Calculated properties

Formula & Symmetry & Case & Functional & Calculated band gap [eV] \\
\hline
PbSnO$_2$ & Pmmn & lattice parameters set to BaSnO$_2$ values & sX-LDA & 1.00 \\
V$_2$Pd$_5$Au & Pbam & - & r²SCAN & 0.00 \\